Simulation summary

CrCo2CuN (space group P4/mmm) (on the lattice of CrCo2PdN) was studied in PBEsol+DMFT, where its largest lasting moment of a d shell in the paramagnet equals 2.309 μB and its largest instantaneous moment of a d shell equals 2.921 μB.
Within PBEsol+DMFT, TaZnPd6 (space group P-6m2) is found to have a largest lasting moment of a d shell in the paramagnet of 0.012 μB, a largest instantaneous moment of a d shell of 0.700 μB and a mass enhancement of the quasiparticles of 1.016.
Within PBEsol+DMFT, Fe5Pd (space group P2/m) is found to have a largest lasting moment of a d shell in the paramagnet of 2.473 μB and a largest instantaneous moment of a d shell of 2.710 μB.
MnFe3Co4Ni8 (space group Pmm2) was studied in PBEsol+DMFT, where its largest lasting moment of a d shell in the paramagnet equals 3.306 μB and its largest instantaneous moment of a d shell equals 3.520 μB.
Within PBEsol+DMFT, La2NiCuGe2 (space group P-6m2) (-1% equibiaxial strain in (0001)) is found to have a largest lasting moment of a d shell in the paramagnet of 0.058 μB, a largest instantaneous moment of a d shell of 1.022 μB and a mass enhancement of the quasiparticles of 1.104.
BaCaRu2O6 (space group P3m1) was studied in PBEsol+DMFT, where its largest lasting moment of a d shell in the paramagnet equals 0.881 μB, its largest instantaneous moment of a d shell equals 1.733 μB and its mass enhancement of the quasiparticles equals 1.884.
Within PBEsol+DMFT, LaVN2 (space group P4/mmm) is found to have a largest lasting moment of a d shell in the paramagnet of 0.182 μB, a largest instantaneous moment of a d shell of 1.681 μB and a mass enhancement of the quasiparticles of 1.323.
Within PBEsol+DMFT, 1T-PdSe2 is found to have a largest lasting moment of a d shell in the paramagnet of 0.032 μB, a largest instantaneous moment of a d shell of 0.960 μB and a mass enhancement of the quasiparticles of 1.036.
A neutral nickel vacancy defect in Fe4Co3Ni (space group R-3m) (periodic cell with 32 atoms) was studied in PBEsol+DMFT, where its largest lasting moment of a d shell in the paramagnet equals 2.507 μB and its largest instantaneous moment of a d shell equals 2.747 μB.
Within PBEsol+DMFT, Co4CuAgAl2 (space group Cmmm) (+3% equibiaxial strain in (001)) is found to have a largest lasting moment of a d shell in the paramagnet of 1.019 μB, a largest instantaneous moment of a d shell of 1.621 μB and a mass enhancement of the quasiparticles of 3.320.
CoPtAl2 (space group R3) was studied in PBEsol+DMFT, where its largest lasting moment of a d shell in the paramagnet equals 0.334 μB, its largest instantaneous moment of a d shell equals 1.372 μB and its mass enhancement of the quasiparticles equals 1.448.
PtRu3Al4 (space group P4/mmm) was studied in PBEsol+DMFT, where its largest lasting moment of a d shell in the paramagnet equals 0.135 μB, its largest instantaneous moment of a d shell equals 1.383 μB and its mass enhancement of the quasiparticles equals 1.149.
Within PBEsol+DMFT, a (100)-oriented film of CuNb2O6 (film thickness ~11 Å, plane indexed on the ordered lattice, S replacing the outermost O atoms) is found to have a largest lasting moment of a d shell in the paramagnet of 0.835 μB and a largest instantaneous moment of a d shell of 1.501 μB.
VTe2 (space group P63mc) (+2.25% equibiaxial strain in (0001)) was studied in PBEsol+DMFT, where its largest lasting moment of a d shell in the paramagnet equals 1.008 μB, its largest instantaneous moment of a d shell equals 2.136 μB and its mass enhancement of the quasiparticles equals 1.992.
ZrTiAg2In2 (space group P-4m2) was studied in PBEsol+DMFT, where its largest lasting moment of a d shell in the paramagnet equals 0.103 μB, its largest instantaneous moment of a d shell equals 1.696 μB and its mass enhancement of the quasiparticles equals 1.141.
Co2WGe2 (space group Fmmm) was studied in PBEsol+DMFT, where its largest lasting moment of a d shell in the paramagnet equals 0.193 μB, its largest instantaneous moment of a d shell equals 1.367 μB and its mass enhancement of the quasiparticles equals 1.272.
Mn2FeSn (space group P4/mmm) (in the unit cell of Mn2FeGe) was studied in PBEsol+DMFT, where its largest lasting moment of a d shell in the paramagnet equals 1.947 μB and its largest instantaneous moment of a d shell equals 2.594 μB.
Within PBEsol+DMFT, SrPdFeP2 (space group F222) is found to have a largest lasting moment of a d shell in the paramagnet of 1.325 μB, a largest instantaneous moment of a d shell of 2.089 μB and a mass enhancement of the quasiparticles of 2.808.
IrCuO4 (space group I41md) was studied in PBEsol+DMFT, where its largest lasting moment of a d shell in the paramagnet equals 0.014 μB, its largest instantaneous moment of a d shell equals 0.448 μB and its mass enhancement of the quasiparticles equals 1.003.
Within PBEsol+DMFT, Hf2RuAl3 (space group P63/mmc) is found to have a largest lasting moment of a d shell in the paramagnet of 0.102 μB, a largest instantaneous moment of a d shell of 1.480 μB and a mass enhancement of the quasiparticles of 1.030.
Co6PtNi (space group C2/m) (+1.2% uniaxial strain along [100]) was studied in PBEsol+DMFT, where its largest lasting moment of a d shell in the paramagnet equals 0.930 μB, its largest instantaneous moment of a d shell equals 1.664 μB and its mass enhancement of the quasiparticles equals 2.381.
MgMn2B2 (space group I4/mmm) was studied in PBEsol+DMFT, where its largest lasting moment of a d shell in the paramagnet equals 0.679 μB, its largest instantaneous moment of a d shell equals 2.011 μB and its mass enhancement of the quasiparticles equals 1.936.
Mg2ZnCu2O5 (space group Imm2) (in the unit cell of Mg2ZnCd2O5) was studied in PBEsol+DMFT, where its largest lasting moment of a d shell in the paramagnet equals 0.959 μB and its largest instantaneous moment of a d shell equals 0.982 μB.
SiMnSe4 (space group C2/m) (+1% biaxial strain in the (100) plane) was studied in PBEsol+DMFT, where its largest lasting moment of a d shell in the paramagnet equals 3.155 μB and its largest instantaneous moment of a d shell equals 3.391 μB.
Within PBEsol+DMFT, Y3RuAu2 (space group P4/mmm) is found to have a largest lasting moment of a d shell in the paramagnet of 0.070 μB, a largest instantaneous moment of a d shell of 1.448 μB and a mass enhancement of the quasiparticles of 1.026.
Within PBEsol+DMFT, Nb (space group Fddd) (at 9 GPa) is found to have a largest lasting moment of a d shell in the paramagnet of 0.095 μB, a largest instantaneous moment of a d shell of 1.728 μB and a mass enhancement of the quasiparticles of 1.105.
RbCr5S8 (space group C2/m) (+1.5% biaxial strain in (001), no Poisson relaxation) was studied in PBEsol+DMFT, where its largest lasting moment of a d shell in the paramagnet equals 3.092 μB and its largest instantaneous moment of a d shell equals 3.309 μB.
A hafnium substitutional on tantalum in TaCo2 (space group Fd-3m) (1/8 substitution) was studied in PBEsol+DMFT, where its largest lasting moment of a d shell in the paramagnet equals 0.241 μB and its largest instantaneous moment of a d shell equals 1.476 μB.
Ni substituting for Ga in wurtzite GaN (space group P63mc) (1 in 18) was studied in PBEsol+DMFT, where its largest lasting moment of a d shell in the paramagnet equals 2.587 μB and its largest instantaneous moment of a d shell equals 2.652 μB.
Within PBEsol+DMFT, NaLaNiCuAs2 (space group P3m1) (1 + 1 superlattice) is found to have a largest lasting moment of a d shell in the paramagnet of 0.236 μB, a largest instantaneous moment of a d shell of 1.005 μB and a mass enhancement of the quasiparticles of 1.505.
Within PBEsol+DMFT, FePSe (space group Immm) (in the unit cell of TiPSe) is found to have a largest lasting moment of a d shell in the paramagnet of 0.955 μB, a largest instantaneous moment of a d shell of 2.043 μB and a mass enhancement of the quasiparticles of 1.848.
Within PBEsol+DMFT, Ti2CrIr2NiIn2 (space group P-4m2) is found to have a largest lasting moment of a d shell in the paramagnet of 2.060 μB and a largest instantaneous moment of a d shell of 2.772 μB.